Calculated properties

| formula | symmetry | method | remark | result |
|---|---|---|---|---|
| zincblende tantalum(IV) carbide | - | mBEEF | - | cell volume (8 atoms) 109.9 Å³; volume per atom 13.73 Å³ |
| PtI₃Cl | P-1 | r²SCAN+rVV10 | - | volume of the conventional unit cell 325.3 Å³; number of formula units Z 2 |
| MnAlIn | Imma | PBEsol | not the ground state | cell volume V 214.8 Å³; number of formula units Z 4 |
| SiSn | Cm | LDA | - | volume of the unit cell (12 atoms) 306.8 Å³; volume per atom 25.57 Å³ |
| Cu₃AsP₂Cl₂ | Fmm2 | PBE+D3 | - | cell volume 642.8 Å³; number of atoms in the cell 32; volume per atom 20.09 Å³ |
| ZnHf₄N₃ | P6₃/mmc | r2SCAN | - | conventional cell volume (16 atoms) 216.3 Å³; volume per atom 13.52 Å³ |
| La2RhAu | P21/m | r2SCAN | - | conventional cell volume 207.9 Å³; number of atoms in the cell 8 |
| Mg₄PdAl | I422 | LDA | - | volume of the conventional unit cell 224.7 Å³; number of formula units Z 2 |
| SrSbAsO₆ | P312 | SevenNet-0 (machine-learned potential) | - | volume of the conventional unit cell (Z = 1) 126.4 Å³; volume per atom 14.04 Å³ |
| Ga₂AsBi | P3m1 | SevenNet-0 (machine-learned potential) | - | conventional cell volume 112.9 Å³; number of atoms in the cell 4 |
| PtCu | Pm-3m | r2SCAN | - | unit cell volume 26.83 Å³; number of atoms in the cell 2 |
| Sr₃InCoO₆ | R-3c | PBE+U | - | unit cell volume (hexagonal axes, 66 atoms) 908.2 Å³ |
| Mg3S2Te | P63mc | r2SCAN | - | unit-cell volume 310.9 Å³; number of atoms in the cell 12 |
| Hf₂ZnN | Cmcm | MACE-MPA-0 (machine-learned potential) | - | cell volume V 249.3 Å³; number of atoms in the cell 16 |
| Au₂CuSb₂Sn | R3m | PET-MAD-S 1.6 (machine-learned potential) | - | conventional cell volume (hexagonal axes) 424.5 Å³; number of formula units Z 3 |
| ReO3-type calcium zirconium hexafluoride | - | LDA | - | cell volume (32 atoms) 587.2 Å³ |